| formula | space group | functional | mass density [g/cc] | energy relative to the most stable decomposition products [meV per atom] |
|---|---|---|---|---|
| Bi2VO5 (bismuth vanadium oxide) | Ama2 | r2SCAN+U | 8.13 | 112 |